DFT results

Crystal & Space group & Method & Result \\
\hline
Cu2Au2Bi & #127 & r2SCAN & product of resistivity and electron mean free path along the least favourable axis 12.8 ×10⁻¹⁶ Ω m² \\
Y2Co2Ru & C2/c & r2SCAN & product of resistivity and electron mean free path along the least favourable axis 30.5 ×10⁻¹⁶ Ω m²; transport spin polarization Pt 8 % \\
CrTiSe4 & #10 & r2SCAN+rVV10 & product of resistivity and electron mean free path along the least favourable axis 43.8 ×10⁻¹⁶ Ω m²; transport spin polarization Pt 7 % \\
Ca3Mg3Zn8 & #71 & r2SCAN & product of resistivity and electron mean free path along the least favourable axis 20.5 ×10⁻¹⁶ Ω m² \\
HfNbNiGe2 & #12 & r2SCAN & product of resistivity and electron mean free path along the least favourable axis 31.2 ×10⁻¹⁶ Ω m² \\
Y2NiRh3As4 & #115 & r2SCAN & product of resistivity and electron mean free path along the least favourable axis 32.6 ×10⁻¹⁶ Ω m² \\
V5Mo4Pd & P4/mmm & r2SCAN & product of resistivity and electron mean free path along the least favourable axis 18.3 ×10⁻¹⁶ Ω m²; transport spin polarization Pt -12 % \\
WMo2 & #2 & r2SCAN & product of resistivity and electron mean free path along the least favourable axis 8.85 ×10⁻¹⁶ Ω m² \\
La5YMg2 & #139 & r2SCAN & product of resistivity and electron mean free path along the least favourable axis 19.6 ×10⁻¹⁶ Ω m² \\
La2Rh5InSi2 & #127 & r2SCAN & product of resistivity and electron mean free path along the least favourable axis 56.5 ×10⁻¹⁶ Ω m² \\
Y2NiIn3 & #25 & r2SCAN & product of resistivity and electron mean free path along the least favourable axis 36.8 ×10⁻¹⁶ Ω m² \\
LaIr2AlB & #63 & r2SCAN & product of resistivity and electron mean free path along the least favourable axis 33.3 ×10⁻¹⁶ Ω m² \\
Mn2TaGa & #123 & r2SCAN & product of resistivity and electron mean free path along the least favourable axis 63.6 ×10⁻¹⁶ Ω m² \\
Ni2InP & Pmmn & r2SCAN & product of resistivity and electron mean free path along the least favourable axis 21.8 ×10⁻¹⁶ Ω m² \\
YRh2P2 & #129 & r2SCAN & product of resistivity and electron mean free path along the least favourable axis 26.7 ×10⁻¹⁶ Ω m² \\
Ca3Pd2Al9 & #71 & r2SCAN & product of resistivity and electron mean free path along the least favourable axis 24.1 ×10⁻¹⁶ Ω m² \\
Rh4PdAl5 & P4/mmm & r2SCAN & product of resistivity and electron mean free path along the least favourable axis 18.9 ×10⁻¹⁶ Ω m² \\
Nb3Fe7CoAl & #156 & r2SCAN & product of resistivity and electron mean free path along the least favourable axis 34.2 ×10⁻¹⁶ Ω m²; transport spin polarization Pt -9 % \\
Fe3CoB4 & #6 & r2SCAN & product of resistivity and electron mean free path along the least favourable axis 53.3 ×10⁻¹⁶ Ω m² \\
Hf4Rh3Cu & #139 & r2SCAN & product of resistivity and electron mean free path along the least favourable axis 13.4 ×10⁻¹⁶ Ω m² \\
LaMg9Al2 & #141 & r2SCAN & product of resistivity and electron mean free path along the least favourable axis 26.4 ×10⁻¹⁶ Ω m² \\
La2Pd3AuSi4 & #115 & r2SCAN & product of resistivity and electron mean free path along the least favourable axis 24.1 ×10⁻¹⁶ Ω m² \\
MoCo2Ru & #123 & r2SCAN & product of resistivity and electron mean free path along the least favourable axis 8.51 ×10⁻¹⁶ Ω m² \\
MgCo3B2 & P6/mmm & r2SCAN & product of resistivity and electron mean free path along the least favourable axis 17.3 ×10⁻¹⁶ Ω m² \\